First-principles data

* CsCl-type CoSi in Pm-3m, +1% uniaxial strain along [001]: PBEsol D_calc 6.936 g/cm³, mean distance to the closest neighbouring atom 2.383 angstrom, minimum first-shell coordination distance d_min of Si 2.383 angstrom, largest Si–ligand distance in the first coordination shell 2.383 angstrom, mean transverse strain ε_trans -0.601 %; vs measured: unstrained CoSi (B20, P213): density = 6.5 g/cm³
* red copper oxide (Cu₂O) in Fd3̄m: r2SCAN centre of the most intense infrared absorption band 691 cm⁻¹, integrated molar absorption coefficient of the strongest IR band 173 km/mol, total intensity of the IR-active modes 175 km/mol, maximum polar LO phonon wavenumber 699 cm⁻¹
* scandium aluminum nitride ScAlN₂ in P4/mmm, biaxial ε_∥ = -2.4%, (001) plane: PBEsol computed minimum direct band gap 0.459 eV
* K₂HgSn intermetallic in Cmcm: r2SCAN mean K Bader volume 26.3 Å3, mean Hg Bader volume 42.7 Å3, mean Sn Bader volume 55.3 Å3
* potassium thallium phosphide K₂TlP₇ in Cc: evGW0 from r²SCAN smallest direct gap from eigenvalue self-consistent GW0 2.71 eV
* TaNbCo₄ intermetallic in F4̄3m: r2SCAN total magnetic moment per atom 1.08 μB per atom
* interstitial copper impurity at the film-substrate interface of Si₀.₅Ge₀.₅ on Ge(001), 2D concentration of 0.78×10¹⁴ atoms per cm²: r2SCAN (remark: another sort of site lies lower; the alloy is an ordered stand-in) interface segregation energy E_seg with respect to bulk Ge -0.34 eV, segregation energy E_seg from the Si₀.₅Ge₀.₅ interior 0.02 eV
* hexagonal lanthanum oxysulphide in P3̄m1: BSE on r²SCAN O K-edge XLD 1.19 Mb, BSE depth of the lowest-energy O K-edge XAS peak below the CBM 0.8 eV
* EuAlB₃O₇ in Cmme: r2SCAN V/N 8.8 Å3/atom
* gallium monosulfide (GaS) in C2/m: r²SCAN+rVV10 hole effective mass m_h* at 9° from [100] 0.41 mₑ, m_h* (∥ b) 1.9 mₑ, effective mass of holes at 9° to the ab-plane normal 4.2 mₑ
* lanthanum cobalt silicide La₂Co₅Si₄ in Fmmm: r2SCAN number of 5d electrons per lanthanum atom in filled states 2.3, occupied La 5d band center relative to the Fermi level -2.65 eV, number of 4f electrons per lanthanum atom in filled states 0.2, occupied La 4f band center relative to the Fermi level -1.76 eV, number of 3d electrons per cobalt atom in filled states 8.0, occupied Co 3d band center relative to the Fermi level -2.05 eV
* barium gold antimonide BaAuSb₃ in P2₁/m: r²SCAN+rVV10 reflectance at a wavelength of 450 nm 54 %, reflectance at a wavelength of 550 nm 53 %, reflectance at a wavelength of 633 nm 55 %, reflectance at a wavelength of 650 nm 56 %
* PdGeS₃ in C2/m, palladium interstitial: r²SCAN+rVV10 with HSE06 band edges (remark: further charges may be stable) ZPL position for electron capture by a center of charge +1 1.23 eV, lattice relaxation energy for electron capture by the +1 charge state 0.27 eV, photoluminescence peak energy for radiative recombination of a conduction-band electron with the defect in charge state +1 0.96 eV, photoluminescence linewidth at room temperature for recombination of a conduction-band electron with the defect in charge state +1 0.28 eV
* Ca₅Au₂Ga intermetallic in I4/mcm: r2SCAN Fermi-level density of states 0.55 per eV per atom
* TiRh₃Bi₁₂ intermetallic in R3̄: r²SCAN+rVV10 shear modulus of elasticity 32 GPa, E 84 GPa
* cesium praseodymium yttrium selenide Cs₃Pr₂YSe₆ in C2/m: r²SCAN+rVV10 (remark: 4f levels left out) E_hull 5 meV/atom, D_calc 5.09 g/cm³
* amorphous In54Ga37Hf9 oxide: r²SCAN+rVV10 (remark: a learned potential made the glass) material density 6.61 g/cm³
* Y2Cu2In in P4/mbm: r2SCAN temperature coefficient of resistance (TCR) at room temperature 0.35 % per K, 77 K resistivity 8.2 μΩ cm, electrical resistivity ρ at room temperature of a 8 nm wire oriented along the most favourable of the three axes 34 μΩ cm, current-weighted electron mean free path at room temperature 3.5 nm, τ_Drude (300 K) 7.3 fs, κ_el at room temperature from the Wiedemann–Franz relation 17 W/mK
* spinel ZnSc₂O₄, vacant oxygen site, Δμ at the growth limit of lowest defect ΔH_f: r²SCAN with HSE06 band edges (remark: further charges may be stable) formation energy for E_F in the middle of the band gap 1.49 eV
* dipotassium manganese tetrafluoride (K₂MnF₄) in I4/mmm, (001) face, F-terminated, with K beneath: r²SCAN+U surface energy per unit area 0.26 J/m²
* Y₃Fe₇Al₂ intermetallic in R3̄m: r2SCAN V/N 16.2 Å3/atom
* bismuth copper sulfide BiCuS₂ in R3̄m: r²SCAN+rVV10 nearest-neighbour Cu–S distance 2.10 angstrom, nearest-neighbour Bi–S distance 2.82 angstrom
* C₁₃H₁₀F₂N₂O₃ in P1̄: r²SCAN+rVV10 nearest-neighbour H–N distance 1.02 angstrom, nearest-neighbour C–H distance 1.08 angstrom, nearest-neighbour H–O distance 1.08 angstrom, nearest-neighbour C–O distance 1.23 angstrom, nearest-neighbour C–N distance 1.33 angstrom, nearest-neighbour C–F distance 1.34 angstrom
* rubidium copper titanium sulfide Rb₂Cu₂TiS₄ in P4₂/mcm, barium-for-rubidium substitution: r²SCAN with HSE06 band edges (remark: further charges may be stable) zero-phonon line energy E_ZPL for capture of a hole by the defect with charge 0 2.02 eV, reorganisation energy λ for hole capture by a centre of charge 0 0.18 eV, peak emission energy E_em for hole capture at charge 0 (if radiative) 1.84 eV, 300 K emission peak width (FWHM) for capture of a VBM hole by the 0 charge state 0.23 eV